We ran r2SCAN on calcium indium phosphide (Ca3In2P4) in C2/c and found that its B/G ratio is 1.75, its longitudinal wave speed c_L is 4.84 km/s, its sound velocity v_T (shear mode) is 2.75 km/s, its average sound velocity is 3.06 km/s, its θ_D is 311 K and its minimum lattice thermal conductivity is 0.67 W/(m K). We ran HSE06 on CsSb2F7 in C2/c and found that its theoretical band-gap energy is 5.65 eV. We ran r2SCAN on Au2Al2SeS3 in C2 and found that its average volume per atom is 21.9 Å3/atom. We ran r2SCAN+rVV10 on a silver(111)/Bi2Te2S(0001) stack (remark: this method failed a lab check: work of separation) and found that its interface separation energy is 0.709 J/m². When InAl5As3P3 in P3m1 (-1.5% uniaxial strain along [11-20]) is calculated with r2SCAN, the hole eff. mass (directional harmonic avg.) is 0.320 m_e, the E(ε) − E(0) is 1.930 meV/atom and the stress along the uniaxial loading direction (positive for tension) is -1.837 GPa. When NbVB2C in R3m is calculated with r2SCAN, the average volume per atom is 9.2 Å3/atom. We ran r2SCAN+rVV10 on Ag2ZrTeO6 in R-3 and found that its ρ is 7.23 g/cm^3, its energy relative to the most stable decomposition products is -7 meV/atom and its cohesive energy (E_coh) is 4.85 eV atom⁻¹. When Be2Si2As3P in C2 is calculated with a model fitted to full electron-phonon transport (PBEsol, on bands fitted to HSE06's, with spin-orbit coupling), the peak directionally averaged thermoelectric power factor for holes, predicted by a model fit to full matrix elements is 34 μW/(cm K²).